First-principles data

- SrMnN₂ [#14], double counting: following, bands: r2scan, kelvin: 600: r2SCAN+DMFT at 600 K, paramagnetic paramagnetic DMFT band gap 0.0 eV, long-lived local magnetic moment (DMFT) 0.77 μB, instantaneous local moment from dynamical mean-field theory 2.05 μB
- Co₃NiIr₅Pt [#6], double counting: fixed, bands: pbesol, kelvin: 600: PBEsol+DMFT at 600 K with a fixed double counting, paramagnetic paramagnetic DMFT band gap 0.0 eV, ratio of the DMFT effective mass to the band mass 1.91, linear specific-heat coefficient γ (DMFT, per f.u.) 98.3 mJ/(mol K²), max. long-lived local moment m_z (DMFT, PM phase) 1.07 μB, largest single-axis instantaneous local moment from dynamical mean-field theory 1.73 μB